Computed values

When VAl3O6 (space group R3) is calculated with mBJ (remark: other calculations of this phase find no net moment), the magnetic moment is 2.0 μB per formula unit.

When CsRb2Br3 (space group I4/mmm) is calculated with r2SCAN+rVV10, the total spin moment is 0.00 μB/formula unit.

When TiMnIr2Br12 (space group C2) is calculated with DFT-HSE06 (remark: another spin order may be lower), the total magnetic moment per formula unit is 5.00 μB.

When Li2Be4CN2 (space group P-3m1) is calculated with HSE06+D3, the net magnetic moment per f.u. is 0.00 μ_B.